Computed values

r2SCAN run on V5Te4 in #12, T = 600 K finished: lattice component of thermal conductivity (κl) = 3.2 W/mK, isotopically pure lattice thermal conductivity = 3.3 W/mK, lattice thermal conductivity κL for 100 nm grains = 2.3 W/mK, thermal diffusivity α (lattice only) = 1.7 mm²/s, heat capacity at constant volume (Cv) = 1.86 MJ/(m³ K), anharmonic linewidth/frequency (heat-capacity-weighted, %) = 1.8